Computed values

orthorhombic BiInSe₃ (Pnma) was studied in PBEsol, where its conventional cell volume equals 539.6 Å³ and its number of formula units Z equals 4.

orthorhombic ordered Hf₀.₅Ti₀.₅O₂ (Pmn2₁) was studied in PBE, where its unit cell volume equals 140.1 Å³ and its number of atoms in the cell equals 12.

Within HSE06, tetragonal MnPtNi₂ (I4̄m2) is found to have a cell volume V (8 atoms) of 108.8 Å³ and a volume per atom of 13.60 Å³.

Within r2SCAN+rVV10, monoclinic C₆H₁₂N₂O₄Sn (C2/c) is found to have a unit cell volume (Z = 4) of 944.1 Å³.

Within r²SCAN, Ag2Sr(CO3)2 (R-3m) is found to have a volume of the unit cell (hexagonal axes) of 451.8 Å³ and a number of atoms in the cell of 33.

monoclinic Lu₃In₂P₅ (C2/m) was studied in LDA, where its volume of the unit cell (Z = 2) equals 403.9 Å³ and its volume per atom equals 20.19 Å³.

tetragonal Zr₂Ni₂Sb (P4/mbm) was studied in r²SCAN, where its conventional cell volume (Z = 2) equals 171.7 Å³.

cubic Gd₃In₅O₁₂ (Ia3̄d) was studied in BEEF-vdW, where its cell volume V equals 2341 Å³ and its number of atoms in the cell equals 160.

Within r2SCAN+rVV10, trigonal Sc₂AgGa₃ (P3m1) is found to have a conventional cell volume (Z = 1) of 108.9 Å³.

Within r²SCAN, tetragonal Hf₂Pd₂InBi (I4̄2d) is found to have a unit cell volume (Z = 4) of 521.8 Å³ and a volume per atom of 21.74 Å³.

Within HSE06, monoclinic Na₃BiO₄ (P2/c) is found to have a unit cell volume (Z = 2) of 208.5 Å³ and a volume per atom of 13.03 Å³.

Within PBEsol, orthorhombic CrFeCoNi (Pmm2) is found to have a volume of the unit cell (Z = 1) of 42.01 Å³.